Simulation summary

compound & symmetry & functional & result \\
\hline
Fe$_{3}$Ni$_{4}$Rh intermetallic & Pmma & r2SCAN & μ$_{0M}$ 1.58 T; electron spin polarisation at ε$_{F}$ -58 % \\
Ta4MoS10 & Cm & r2SCAN+rVV10 & μ$_{0M}$ 0.076 T; electron spin polarisation at ε$_{F}$ 39 % \\
LiCeU$_{2}$Se$_{4}$ (lithium cerium uranium selenide) & P2/m & r2SCAN & μ$_{0M}$ 0.29 T; electron spin polarisation at ε$_{F}$ -4 % \\
ordered FrCd$_{0.5}$Zn$_{1.5}$F$_{6}$ & R-3m & r2SCAN & μ$_{0M}$ 0.080 T; electron spin polarisation at ε$_{F}$ -92 % \\
NiClF2 & R-3m & r2SCAN+U+rVV10 & μ$_{0M}$ 0.26 T; electron spin polarisation at ε$_{F}$ -4 % \\
Y$_{10}$NiAl$_{3}$ intermetallic & P6$_{3}$/mmc & r2SCAN & μ$_{0M}$ 0.071 T; electron spin polarisation at ε$_{F}$ 10 % \\
CaAg$_{2}$CuF$_{6}$ (calcium silver copper fluoride) & P2$_{1}$/c & r2SCAN & μ$_{0M}$ 0.084 T \\
RbMn$_{5}$Se$_{8}$ (rubidium manganese selenide) & C2/m & r2SCAN & μ$_{0M}$ 0.73 T; electron spin polarisation at ε$_{F}$ 100 % \\
NaAgInCl6 & P312 & r2SCAN+rVV10 & μ$_{0M}$ 0.053 T; electron spin polarisation at ε$_{F}$ -100 % \\
PbEuBr$_{4}$ (lead europium bromide) & R-3m & r2SCAN+rVV10 & μ$_{0M}$ 0.39 T; electron spin polarisation at ε$_{F}$ 73 % \\
Ag$_{2}$SbF$_{8}$ & C2/m & r2SCAN+rVV10 & μ$_{0M}$ 0.075 T; electron spin polarisation at ε$_{F}$ -100 % \\
K$_{2}$PaWO$_{6}$ (potassium protactinium tungsten oxide) & Fm-3m & r2SCAN & μ$_{0M}$ 0.081 T; electron spin polarisation at ε$_{F}$ 100 % \\
BaCoAuP (barium cobalt gold phosphide) & P4/nmm & r2SCAN & μ$_{0M}$ 0.098 T; electron spin polarisation at ε$_{F}$ 16 % \\
Cs3Rb2NpF9 & P-3m1 & r2SCAN+U & μ$_{0M}$ 0.092 T \\
Fe$_{5}$Ag$_{3}$Sr$_{6}$O$_{10}$Se$_{4}$ & C222 & r2SCAN & μ$_{0M}$ 0.080 T; electron spin polarisation at ε$_{F}$ -27 % \\
Ce$_{3}$Th$_{2}$O$_{9}$ (cerium thorium oxide) & Cm & r2SCAN+U & μ$_{0M}$ 0.11 T; electron spin polarisation at ε$_{F}$ 100 % \\